Within r2SCAN, NaGe6 (Cmcm) is found to have a DOS within ~0.4 eV of EF of 0.277 states/eV per atom.